Simulation summary

With HSE06, we obtain for C13H9Cl2NO3S (space group P-1, No. 2) a computed least direct gap of 4.60 eV and a computed band gap with spin-orbit coupling of 4.53 eV.
Calculations on K3In3Bi2 (space group Cmcm, No. 63) with r2SCAN yield a formation energy of -0.3 eV per atom.
With PET-OMAD-S (machine-learned potential), we obtain for a (110)-oriented surface of Pt3Ag5 (space group P4/mmm, No. 123) (7.9-Å-thick slab) a surface energy of 1.5 J/m².
Calculations on a (001)-oriented surface of RuAsTe (space group P21/c, No. 14) (Te-terminated, with As beneath) with r2SCAN yield an outer atoms move out from slab middle (Te) of -0.02 Å.
With r2SCAN, we obtain for FrNbF6 (space group P42/mcm, No. 132) a nearest neighbours (Nb–F) of 1.90 Å and a nearest neighbours (Fr–F) of 3.03 Å.
With r2SCAN, we obtain for ordered ScMg0.5Zn1.5 (space group P4/mmm, No. 123) a width of hyperbolic range of 0.00 eV and a mean interband ε2 from 800 to 2500 nm of 39.
With HSE06, we obtain for Sr2MgCrN4 (space group Pmmn, No. 59) a computed band gap of 2.0 eV.
With r2SCAN with HSE06 band edges, we obtain for O_i in triclinic CaGe2O5 (remark: further charges may be stable) a unpaired electrons (charge 0) of 0.00, a unpaired electrons (charge -1) of 1 and a unpaired electrons (charge -2) of 0.00.
With r2SCAN, we obtain for NaAgCu2Cl4 (space group I-42m, No. 121) an energy above hull of 76 meV/atom, a cohesive energy of 3.03 eV/atom and a density of 3.60 g/cm³.
With r2SCAN+rVV10, we obtain for monolayer Sb2Te3 on Ag(111) a unrelaxed work of separation of 0.833 J/m², a spacing of 2.64 Å, a work function of the contact of 4.60 eV and a change of vacuum level on adding the sheet of -0.355 eV.
Calculations on Sc5Ag (space group Cm, No. 8) with r2SCAN yield a formation energy of 0.0 eV per atom.
With r2SCAN+rVV10, we obtain for an InAs (100)/AlInAs2 (001) [zincblende (100)] junction, lattice match 4 a shortest distance across of 2.47 Å.
With r2SCAN+U, we obtain for BaNi3FeO8 (space group C2/m, No. 12) (evaluated at temperature T = 300 K) a median free path (heat carriers) of 26 nm, a median speed (heat carriers) of 3.8 km/s and a median lifetime (heat carriers) of 6.4 ps.
Calculations on Sr6AsN2I3 (space group C2/m, No. 12) with HSE06 yield a computed least direct gap of 2.56 eV, a computed band gap with spin-orbit coupling of 2.53 eV and a computed least direct gap with spin-orbit coupling of 2.53 eV.
Calculations on Vac_Ti in ZnTi(BO3)2 (space group P21/c, No. 14) (under the most favorable growth conditions for the defect) with r2SCAN with HSE06 band edges yield a formation energy with Fermi level at valence band top (charge +4) of 3.05 eV, a formation energy with Fermi level at valence band top (charge +3) of 3.55 eV, a formation energy with Fermi level at valence band top (charge +1) of 5.64 eV, a formation energy with Fermi level at valence band top (charge 0) of 7.17 eV, a formation energy with Fermi level at valence band top (charge -1) of 9.55 eV and a formation energy with Fermi level at valence band top (charge -2) of 11.40 eV.
With r2SCAN+SOC, we obtain for CrIrF6 (space group R-3, No. 148) an orbital moments (spins along c, Cr) of -0.004 μB, an orbital moments (spins along c, Ir) of 0.007 μB, an orbital moments (spins along a, Cr) of -0.004 μB and an orbital moments (spins along a, Ir) of 0.002 μB.
With r2SCAN+rVV10, we obtain for BaGaAs (space group C2/m, No. 12) a plasma frequency of 1.54 eV, a rms Fermi velocity of 4.10 ×10⁵ m/s, a resistivity times mean free path of 88.3 ×10⁻¹⁶ Ω m², a lowest plasma frequency of 1.26 eV, a highest plasma frequency of 1.71 eV and a resistivity times mean free path along best axis of 69.9 ×10⁻¹⁶ Ω m².
Calculations on Ca2AgZn4Si3 (space group P-4m2, No. 115) with r2SCAN yield an interband ε2 (3 eV) of 21 and an interband ε2 (5 eV) of 7.1.
With the RPA on the volume (on r2SCAN's orbitals), we obtain for Li5MgSbTe2 (space group P3m1, No. 156) a volume by the RPA of 23.11 Å³ per atom.
With HISS, we obtain for Ta2Tl (space group I4/mmm) a lowest optical phonon at the zone centre (negative if imaginary) of 116.0 cm⁻¹.
With r2SCAN, we obtain for Bi12RuO20 (space group I23, No. 197) a field gradient Vzz (Bi) of -61.0 ×10²¹ V/m², a field gradient's asymmetry (Bi) of 0.26, a quadrupole coupling size (Bi) of 622 MHz, a highest NQR line (Bi) of 103 MHz and a field gradient Vzz (Ru) of 0.00 ×10²¹ V/m².
With r2SCAN, we obtain for SrCo4In2Ge4 (space group I-42m, No. 121) an electron effective mass of 2.00 electron masses.
Calculations on interstitial H in Mg2SiO4 (space group P-3m1) (in the growth that favours it most) with r2SCAN with HSE06 band edges yield a formation energy with Fermi level in mid gap of 1.58 eV.
With r2SCAN, we obtain for ScCo2B2 (space group I4/mmm, No. 139) a unscreened plasma energy of free electrons of 5.14 eV, a least unscreened plasma energy over polarisations of 4.53 eV, a lowest plasmon of 8.30 eV, a sunlight absorbed by an opaque piece of 43 %, a daylight through a 10 nm film of 23 % and a width of hyperbolic range of 0.00 eV.
With r2SCAN+rVV10, we obtain for CaGeAs (space group Cmcm, No. 63) a shear modulus of 28 GPa and a Young's modulus of 70 GPa.
With r2SCAN, we obtain for LaRhCN (space group P4/nmm) an electrons per atom (filled shells, C 2p) of 2.7, a band centre from the Fermi level (filled shells, C 2p) of -6.04 eV, an electrons per atom (filled shells, N 2p) of 3.7 and a band centre from the Fermi level (filled shells, N 2p) of -5.09 eV.
Calculations on In_Ga in ordered In0.25Ga0.75N (space group Cm, No. 8) (2a position, fractional coordinates 0.75, 0, 0.09, equilibrated with the crystal's decomposition phases) with r2SCAN with HSE06 band edges yield a formation energy with Fermi level at valence band top (charge 0) of 0.05 eV.
With r2SCAN+rVV10, we obtain for SrLaTeSe (space group R3m, No. 160) a plasma frequency of 3.35 eV, a rms Fermi velocity of 5.32 ×10⁵ m/s, a resistivity times mean free path of 24.2 ×10⁻¹⁶ Ω m², a lowest plasma frequency of 3.05 eV, a highest plasma frequency of 3.50 eV and a resistivity times mean free path along best axis of 22.7 ×10⁻¹⁶ Ω m².
With r2SCAN, we obtain for BaCaMgIn (space group F-43m, No. 216) a plasma frequency of 3.86 eV, a rms Fermi velocity of 5.13 ×10⁵ m/s and a resistivity times mean free path of 18.1 ×10⁻¹⁶ Ω m².
Calculations on Al_i in rutile titanium dioxide (space group P42/mnm, No. 136) with r2SCAN with HSE06 band edges (remark: further charges may be stable) yield a unpaired electrons (charge +3) of 0.00 and a unpaired electrons (charge +2) of 1.
Calculations on Mg8ZnN6 (space group P63/mcm, No. 193) with r2SCAN yield a mean Bader charge (Mg) of 1.66 e, a mean Bader charge (Zn) of 0.90 e and a mean Bader charge (N) of -2.37 e.
Calculations on ordered NiAs0.5P0.5 (space group P21/c, No. 14) with r2SCAN yield an absorption of a small sphere in water (400 to 700 nm) of 14 μm²/μm³ and an absorption of a small sphere in water (700 to 1350 nm) of 4.5 μm²/μm³.